Simulation summary

Calculations on CrCo3 [No. 221] with PET-OMat-S (machine-learned potential) yield a unit cell volume of 42.90 Å³ and a number of formula units Z of 1.
Calculations on Li7ONTe [Ima2] with DFT (r2SCAN) yield a unit cell volume (Z = 4) of 495.2 Å³.
Calculations on Ba2LaTaO6 [Fm-3m] with PET-OMat-S (machine-learned potential) yield a unit cell volume (Z = 4) of 671.9 Å³ and a volume per atom of 16.80 Å³.
Calculations on FeCo4Al3 [No. 123] with DFT (PBEsol) yield a unit cell volume (8 atoms) of 89.84 Å³.
Calculations on BaCu2ThSe4 [No. 12] with r2SCAN+rVV10 yield a unit cell volume of 415.5 Å³, a number of formula units Z of 2 and a volume per atom of 25.97 Å³.
Calculations on LaSb [P4/mmm] with DFT (r2SCAN) yield a unit cell volume (2 atoms) of 62.65 Å³.
Calculations on BaMo3O10 [No. 14] with hybrid DFT (HSE06) yield a unit cell volume of 795.8 Å³ and a number of formula units Z of 4.
With PET-OMat-S (machine-learned potential), we obtain for MnCr3Ga4 [No. 123] a unit cell volume (8 atoms) of 112.7 Å³ and a volume per atom of 14.08 Å³.
Calculations on Zr2PdSi2 [No. 71] with DFT (r2SCAN) yield a unit cell volume (Z = 2) of 169.9 Å³.
With PBEsol, at 300 K with vibrations, on the crystal relaxed again in that, we obtain for zinc-blende CuI a unit cell volume of 212.6 Å³, a number of formula units Z of 4 and a volume per atom of 26.57 Å³.
Calculations on ZrTe2 [P-3m1] with PBE+D3(BJ) yield a unit cell volume of 85.07 Å³ and a number of formula units Z of 1.
Calculations on Ta4Rh4Ga2BiSb [No. 82] with r2SCAN+rVV10 yield a unit cell volume (24 atoms) of 446.9 Å³.
Calculations on Ag3Sn4 [No. 38] with PET-MAD-S 1.6 (machine-learned potential) yield a unit cell volume (Z = 2) of 318.2 Å³.
With DFT (r2SCAN), we obtain for Fe2Co3Ir4 [No. 12] a unit cell volume (18 atoms) of 230.9 Å³.
With r2SCAN+rVV10, we obtain for LaO(O2) [No. 63] a unit cell volume (16 atoms) of 212.0 Å³ and a volume per atom of 13.25 Å³.
With DFT (PBEsol), we obtain for monoclinic HfO2 a unit cell volume (12 atoms) of 135.4 Å³.
With DFT (PBE), we obtain for Pr2Cr12Ni9C6 [No. 225] a unit cell volume (116 atoms) of 1259 Å³ and a volume per atom of 10.85 Å³.
With r2SCAN+U, we obtain for Cu2NiWO5 [No. 2] a unit cell volume of 418.7 Å³, a number of formula units Z of 4 and a volume per atom of 11.63 Å³.
With PET-OMAD-S (machine-learned potential), we obtain for HfNbCN [No. 187] a unit cell volume (4 atoms) of 53.05 Å³.
With r2SCAN+rVV10, we obtain for Co2B2O3Se3 [P1] a unit cell volume of 1140 Å³ and a number of formula units Z of 8.
Calculations on PbTaSbO6 [F-43m] with DFT (PBEsol) yield a unit cell volume of 492.2 Å³ and a number of atoms in the cell of 36.
With SevenNet-l3i5 (machine-learned potential), we obtain for CrN [No. 194] a unit cell volume (4 atoms) of 31.89 Å³ and a volume per atom of 7.973 Å³.
Calculations on Na2Cu2ZrS4 [No. 12] with DFT (r2SCAN) yield a unit cell volume of 333.2 Å³ and a number of atoms in the cell of 18.
Calculations on VPt9Ga2 [No. 123] with DFT (r2SCAN) yield a unit cell volume of 178.4 Å³ and a number of formula units Z of 1.
Calculations on fcc Cs with revPBE yield a unit cell volume of 518.8 Å³, a number of atoms in the cell of 4 and a volume per atom of 129.7 Å³.
With r2SCAN+rVV10, we obtain for TiTaSe4 [No. 10] a unit cell volume (Z = 1) of 133.1 Å³.
With DFT (PBE), we obtain for γ-Sn3N4 a unit cell volume of 762.7 Å³ and a number of formula units Z of 8.
With DFT (r2SCAN), we obtain for Pd2AgH2 [No. 139] a unit cell volume (Z = 2) of 104.1 Å³.
Calculations on AlSi2C2N [P63mc] with DFT (r2SCAN) yield a unit cell volume (12 atoms) of 124.6 Å³.
With DFT (r2SCAN), we obtain for CrNb5AsTe7 [No. 6] a unit cell volume (14 atoms) of 355.9 Å³.
With rVV10, we obtain for Bi2Te5 [No. 12] a unit cell volume of 513.9 Å³ and a number of atoms in the cell of 14.
Calculations on PdHf2O5 [No. 5] with DFT (r2SCAN) yield a unit cell volume (Z = 20) of 1890 Å³.